With DFT-PBE, we obtain for LiBa2V2Ge (Fddd, orthorhombic) a unit cell volume of 2736 Å³, a number of atoms in the cell of 96 and a volume per atom of 28.50 Å³.